{"compound": "BaZn", "space_group": "P63/mmc", "system": "(10-10) surface, 12.0 Å film", "method": "AM05", "electron work function [eV]": 1.05}
{"compound": "BaZn2Al", "space_group": "R-3m", "system": "(11-20) surface, 4.4 Å film", "method": "HSE12s", "electron work function [eV]": 3.30}
{"compound": "CuIn", "space_group": "P6/mmm", "system": "(10-10) surface, ending in In over 2 Cu", "method": "DFT-r2SCAN", "electron work function [eV]": 4.07}
{"compound": "CSY2(11-3) surface", "space_group": "C2/m", "method": "DFT-r2SCAN", "electron work function [eV]": 2.67}
{"compound": "FeTe2 (iron ditelluride)", "space_group": "Pa-3", "system": "(100)-oriented surface", "method": "DFT-r2SCAN", "electron work function [eV]": 4.56}
{"compound": "In2NY6(111) surface", "space_group": "Fm-3m", "method": "DFT-r2SCAN", "electron work function [eV]": 3.58}
{"compound": "As2BaIr(111) surface", "space_group": "Cmcm", "method": "DFT-PBEsol", "electron work function [eV]": 3.76}
{"compound": "CaY3(11-20) surface", "space_group": "P-6m2", "system": "5.4 Å film", "method": "DFT-HSE06", "electron work function [eV]": 2.88}
{"compound": "AlBa6Zn(103) surface", "space_group": "I4/mmm", "system": "outermost layer 3 Ba, subsurface Al", "method": "DFT-r2SCAN", "electron work function [eV]": 2.20}
{"compound": "antiperovskite OSnSr3(100) surface", "space_group": "Pm-3m", "system": "outermost layer Sr2O, subsurface SrSn", "method": "r²SCAN+rVV10", "electron work function [eV]": 2.95}
{"compound": "Al3CoV12(010) surface", "space_group": "Pmmm", "system": "outermost layer V, subsurface V4Al2", "method": "DFT-r2SCAN", "electron work function [eV]": 4.15}
{"compound": "Al7Au3Ca(11-23) surface", "space_group": "R-3c", "system": "outermost layer Al, subsurface Al and 2 Al", "method": "DFT-r2SCAN", "electron work function [eV]": 4.31}
{"compound": "FeCo6Al5", "space_group": "Cmmm", "system": "(001) surface, ending in half a plane of Al over 3 Co", "method": "DFT-r2SCAN", "electron work function [eV]": 3.73}
{"compound": "As8Pt9(111) surface", "space_group": "Fm-3m", "method": "r²SCAN+rVV10", "electron work function [eV]": 4.81}
{"compound": "BaBiPt(211) surface", "space_group": "Pnma", "method": "r²SCAN+rVV10", "electron work function [eV]": 3.17}
{"compound": "Dy5Tl3(10-10) surface", "space_group": "P63/mcm", "system": "outermost layer DyTl, subsurface Dy", "method": "DFT-r2SCAN", "electron work function [eV]": 3.57}
{"compound": "Co2In5Zr4(100) surface", "space_group": "P2/m", "system": "outermost layer In, subsurface In and In", "method": "DFT-r2SCAN", "electron work function [eV]": 4.01}
{"compound": "Pd8Rh(110) surface", "space_group": "I4/mmm", "system": "11.6 Å film", "method": "r²SCAN+SOC", "electron work function [eV]": 5.05}
{"compound": "Pt2Sn3", "space_group": "P63/mmc", "system": "(10-11) surface, ending in Pt over Sn", "method": "DFT-r2SCAN", "electron work function [eV]": 4.58}
{"compound": "Si3Y(001) surface", "space_group": "I4/mmm", "system": "outermost layer half a layer of Y, subsurface Y", "method": "DFT-r2SCAN", "electron work function [eV]": 2.72}
{"compound": "MgPt2Ga2", "space_group": "Pmmn", "system": "(011) surface", "method": "DFT-r2SCAN", "electron work function [eV]": 3.91}
{"compound": "Al2Mn(101) surface", "space_group": "Immm", "method": "DFT-r2SCAN", "electron work function [eV]": 4.22}
{"compound": "AlAu2(110) surface", "space_group": "Cmc21", "system": "9.6 Å film", "method": "DFT-r2SCAN", "electron work function [eV]": 4.60}
{"compound": "TiFeIrGa", "space_group": "F-43m", "system": "(110) surface, 6.3 Å film", "method": "DFT-PBEsol", "electron work function [eV]": 4.70}
{"compound": "Mg4PtCu", "space_group": "I422", "system": "(100) surface, 6.4 Å film", "method": "DFT-HSE06", "electron work function [eV]": 3.20}
{"compound": "CoW(10-10) surface", "space_group": "P63/mmc", "system": "12.4 Å film", "method": "vdW-DF3-opt2", "electron work function [eV]": 5.03}
{"compound": "Sr2IrN2", "space_group": "I4/mmm", "system": "(001) surface, 18.6 Å film", "method": "vdW-DF-cx", "electron work function [eV]": 1.87}
{"compound": "P3Tc2(20-1) surface", "space_group": "C2/m", "system": "outermost layer half a layer of TcP, subsurface TcP", "method": "DFT-r2SCAN", "electron work function [eV]": 4.04}
{"compound": "CuIn5(100) surface", "space_group": "I4/mcm", "system": "3.5 Å film", "method": "WC", "electron work function [eV]": 3.89}
{"compound": "Zr6MnZn5", "space_group": "Immm", "system": "(001) surface, no spin", "method": "DFT-r2SCAN", "electron work function [eV]": 4.21}
{"compound": "MgPdY(0001) surface", "space_group": "P-62m", "system": "outermost layer Y3Pd, subsurface Mg3Pd2", "method": "DFT-r2SCAN", "electron work function [eV]": 3.16}
{"compound": "CrB4 (chromium tetraboride)", "space_group": "Immm", "system": "(011)-oriented surface, outermost layer B, subsurface B", "method": "DFT-r2SCAN", "electron work function [eV]": 5.47}